DFT results

WC gives intermetallic Mg2ScSn (P4/mmm) (under biaxial strain of +2.4% in the (001) plane, other dimensions fixed) a lowest optical phonon at the zone centre (negative if imaginary) of 139.2 cm⁻¹.

HSE06 hybrid DFT predicts that La2H4S (R-3m) has a calculated band gap of 2.80 eV.

DFT (PBEsol) gives Y5Te (yttrium telluride) (P4/mmm) (remark: without LO-TO splitting) a highest zone-center phonon of 160 cm-1.

r2SCAN meta-GGA gives intermetallic Pd8In2Bi (P4/mmm) a mean Bader charge (Pd) of -0.28 e, a mean Bader charge (In) of 0.85 e and a mean Bader charge (Bi) of 0.54 e.

r2SCAN meta-GGA gives YRh2P (yttrium rhodium phosphide) (Cmcm) an elastic constant (C44) of 68.1 GPa, an elastic constant (C55) of 108 GPa and an elastic constant (C66) of 48.4 GPa.

r2SCAN meta-GGA predicts that Mg4TaNb3N8 (magnesium tantalum niobium nitride) (R-3m) has a formation energy of -1.24 eV/atom.

r2SCAN meta-GGA predicts that intermetallic TiRh2Al5 (P2/m) has a formation energy of -0.55 eV/atom.

r2SCAN+U gives Ni4CoGeO8 (F-43m) a magnetic moment of 0.21 μB/atom.

r2SCAN meta-GGA gives intermetallic Zr2Pt2Ag (P4/mbm) a plasma frequency of 4.06 eV, a rms Fermi velocity of 4.10 ×10⁵ m/s, a resistivity times mean free path of 13.3 ×10⁻¹⁶ Ω m², a lowest plasma frequency of 3.88 eV, a highest plasma frequency of 4.41 eV and a resistivity times mean free path along best axis of 12.6 ×10⁻¹⁶ Ω m².

HSE06 hybrid DFT gives intermetallic Ag3In (P63/mmc) a density of states within about 0.2 eV of the Fermi level of 0.299 states/eV per atom.

r2SCAN meta-GGA gives HgCd2TeSe2 (Cm) a volume of 31.2 Å³/atom.

r2SCAN+U predicts that MnCr2TeO8 (Cmmm) has a Curie Weiss temperature of -118 K.

r2SCAN+rVV10 gives NbWSeS3 (Pm) a volume of 19.4 Å³/atom.

r2SCAN meta-GGA gives intermetallic La2RhIrGa (P4/nmm) an electrons per atom (filled shells, Ir 5d) of 8.1, a band centre from the Fermi level (filled shells, Ir 5d) of -2.25 eV, an electrons per atom (filled shells, Ga 4s) of 1.2, a band centre from the Fermi level (filled shells, Ga 4s) of -6.61 eV, an electrons per atom (filled shells, Ga 4p) of 2.1 and a band centre from the Fermi level (filled shells, Ga 4p) of -2.36 eV.

r2SCAN meta-GGA predicts that RhV3O9 (rhodium vanadium oxide) (C2/c) has an electronic permittivity of 5.97, an ionic permittivity of 4.17, a refractive index of 2.44, a birefringence of 0.056, a reflectance below the gap of 0.176 and an electronic polarisability of 29.2 Å³ per formula unit.

PBEsol+D3(BJ) predicts that CuAgGeS2Te (Cm) has a calculated smallest direct gap of 0.156 eV.